Calculated properties

At the r2SCAN + SOC level, trigonal BaAg2Se2 [P-3m1, #164] (remark: The undoped crystal's own electrons and holes change the coefficient by 10 μV/K or more up to 10¹⁸ per cm³ at 900 K, and the second set's often at heavier doping and lower temperature too. Those values hang on the gap, and on giving electrons and holes the same relaxation time. r2SCAN usually makes a gap too narrow. HSE06 gives these bands a gap of 1.50 eV) shows a Sa (undoped, 600 K) of -587 μV/K, a Sa (undoped, 900 K) of -392 μV/K, a Seebeck coefficient Sc of the undoped material at 600 K of -621 μV/K and a Seebeck coefficient Sc of the undoped material at 900 K of -396 μV/K.
At the HSE06 + SOC level, rhombohedral SrAl2Sb2 [R-3m, #166] shows a S_undoped(300 K) of 53 μV/K and a S_undoped(900 K) of -36 μV/K.
According to r2SCAN + SOC, trigonal BaCa2Te3 [P-3m1, #164] has a S_undoped(900 K) of -250 μV/K.
At the HSE06 + SOC level, orthorhombic Ba2PtO3 [Immm, #71] shows a S_undoped(900 K) of -674 μV/K.
At the r2SCAN + SOC level, tetragonal AgCuCdSiS4 [I-4, #82] (remark: The undoped crystal's own electrons and holes change the coefficient by 10 μV/K or more up to 10¹⁸ per cm³ at 900 K, and the second set's often at heavier doping and lower temperature too. Those values hang on the gap, and on giving electrons and holes the same relaxation time. r2SCAN usually makes a gap too narrow. HSE06 gives these bands a gap of 2.10 eV) shows a S_undoped(900 K) of -550 μV/K.
At the r2SCAN + SOC level, TlSmSe2 [R-3m] shows a S_undoped(900 K) of 306 μV/K.
At the r2SCAN + SOC level, trigonal Mg3Ta6O11 [P-3m1, #164] (remark: The undoped crystal's own electrons and holes change the coefficient by 10 μV/K or more up to 10¹⁹ per cm³ at 600 K and up to 10²⁰ at 900 K, and the second set's often at heavier doping and lower temperature too. Those values, of which some even have their sign reversed, hang on the gap, and on giving electrons and holes the same relaxation time. r2SCAN usually makes a gap too narrow. HSE06 gives these bands a gap of 1.17 eV) shows a S_undoped(300 K) of -128 μV/K, a S_undoped(600 K) of -96 μV/K and a S_undoped(900 K) of -80 μV/K.
According to HSE06 + SOC, orthorhombic lanthanum ditelluride [Pma2, #28] has a Sa (undoped, 300 K) of 161 μV/K, a Sa (undoped, 600 K) of 140 μV/K, a Sa (undoped, 900 K) of 129 μV/K, an undoped b-axis Seebeck coefficient at 300 K of 115 μV/K, an undoped b-axis Seebeck coefficient at 600 K of 74 μV/K and an undoped b-axis Seebeck coefficient at 900 K of 56 μV/K.
According to r2SCAN + SOC, tetragonal Ba4As2S [I-42d, #122] has a S_undoped(900 K) of -396 μV/K.
According to HSE06 + SOC, orthorhombic Ag3PTe4 [Pmn2_1, #31] has a S_undoped(600 K) of -3 μV/K and a S_undoped(900 K) of 31 μV/K.
According to r2SCAN + SOC, orthorhombic copper indium disulfide [Pna2_1, #33] (remark: The undoped crystal's own electrons and holes change the coefficient by 10 μV/K or more up to 10¹⁹ per cm³ at 600 K and up to 10²⁰ at 900 K, and the second set's often at heavier doping and lower temperature too. Those values, of which some even have their sign reversed, hang on the gap, and on giving electrons and holes the same relaxation time. r2SCAN usually makes a gap too narrow. HSE06 gives these bands a gap of 1.21 eV) has a Sa (undoped, 300 K) of -555 μV/K, a Sa (undoped, 600 K) of -267 μV/K, a Sa (undoped, 900 K) of -182 μV/K, an undoped b-axis Seebeck coefficient at 300 K of -546 μV/K, an undoped b-axis Seebeck coefficient at 600 K of -267 μV/K and an undoped b-axis Seebeck coefficient at 900 K of -185 μV/K.
According to r2SCAN + SOC, monoclinic KTlO [C2/m, #12] has an intrinsic thermopower along the most conductive direction at 900 K of -614 μV/K, an intrinsic Seebeck coefficient along the second most conductive axis at 900 K of -360 μV/K and a 900 K undoped thermopower along the axis of third-highest σ of -609 μV/K.
At the r2SCAN + SOC level, orthorhombic BiSbTe [Pnma, #62] (remark: The undoped crystal's own electrons and holes change the coefficient by 10 μV/K or more up to 10²⁰ per cm³ at 300 K, up to 10²⁰ at 600 K and up to 10²¹ at 900 K, and the second set's often at heavier doping and lower temperature too. Those values, of which some even have their sign reversed, hang on the overlap, and on giving electrons and holes the same relaxation time. r2SCAN can close a real gap. HSE06 gives these bands no gap) shows a Seebeck coefficient Sc of the undoped material at 300 K of 46 μV/K, a Seebeck coefficient Sc of the undoped material at 600 K of 46 μV/K and a Seebeck coefficient Sc of the undoped material at 900 K of 29 μV/K.
At the HSE06 + SOC level, rhombohedral germanium(II) selenide [R-3m, #166] shows a S_undoped(300 K) of -159 μV/K, a S_undoped(600 K) of -110 μV/K and a S_undoped(900 K) of -93 μV/K.
According to HSE06 + SOC, Au3SnP7 [P21/m] has a 300 K undoped thermopower along the axis of third-highest σ of 632 μV/K, a 600 K undoped thermopower along the axis of third-highest σ of 315 μV/K and a 900 K undoped thermopower along the axis of third-highest σ of 191 μV/K.
At the r2SCAN + SOC level, monoclinic HgGeSe [C2/m, #12] (remark: The undoped crystal's own electrons and holes change the coefficient by 10 μV/K or more up to 10²⁰ per cm³ at 300 K, up to 10²⁰ at 600 K and up to 10²⁰ at 900 K, and the second set's often at heavier doping and lower temperature too. Those values, of which some even have their sign reversed, hang on the overlap, and on giving electrons and holes the same relaxation time. r2SCAN can close a real gap. HSE06 gives these bands no gap) shows an intrinsic thermopower along the most conductive direction at 300 K of -22 μV/K, an intrinsic thermopower along the most conductive direction at 600 K of -39 μV/K, an intrinsic thermopower along the most conductive direction at 900 K of -53 μV/K and an intrinsic Seebeck coefficient along the second most conductive axis at 300 K of -1 μV/K.